With HSE06 with spin–orbit coupling, we obtain for ScCuSi [P-62m, hexagonal] an intrinsic charge-carrier density (n<sub>i</sub>, 300 K) of 7.5e+20 per cm³, an intrinsic charge-carrier density (n<sub>i</sub>, 600 K) of 7.8e+20 per cm³ and an intrinsic charge-carrier density (n<sub>i</sub>, 900 K) of 8.4e+20 per cm³.
With r2SCAN with spin–orbit coupling, we obtain for Ag<sub>3</sub>SeO<sub>3</sub>F<sub>3</sub> [R3, rhombohedral] (remark: The undoped crystal's own electrons and holes change the coefficient by 10 μV/K or more up to 10²¹ per cm³ at 300 K, up to 10²¹ at 600 K and up to 10²¹ at 900 K, and the second set's often at heavier doping and lower temperature too. Those values, of which some even have their sign reversed, hang on the overlap, and on giving electrons and holes the same relaxation time. r2SCAN can close a real gap. HSE06 gives these bands a gap of 0.95 eV; The holes are so heavy that they may hop rather than move in bands, which the calculation assumes) an intrinsic charge-carrier density (n<sub>i</sub>, 300 K) of 7.2e+19 per cm³, an intrinsic charge-carrier density (n<sub>i</sub>, 600 K) of 1.5e+20 per cm³ and an intrinsic charge-carrier density (n<sub>i</sub>, 900 K) of 2.5e+20 per cm³.
Calculations on strontium arsenide [Pnma, orthorhombic] with HSE06 with spin–orbit coupling yield an intrinsic charge-carrier density (n<sub>i</sub>, 900 K) of 1.4e+16 per cm³.
Calculations on InGeSe<sub>3</sub> [P-31m, trigonal] with r2SCAN with spin–orbit coupling (remark: The undoped crystal's own electrons and holes change the coefficient by 10 μV/K or more up to 10¹⁸ per cm³ at 900 K, and the second set's often at heavier doping and lower temperature too. Those values hang on the gap, and on giving electrons and holes the same relaxation time. r2SCAN usually makes a gap too narrow. HSE06 gives these bands a gap of 1.38 eV) yield an intrinsic charge-carrier density (n<sub>i</sub>, 600 K) of 1.5e+15 per cm³ and an intrinsic charge-carrier density (n<sub>i</sub>, 900 K) of 8.1e+16 per cm³.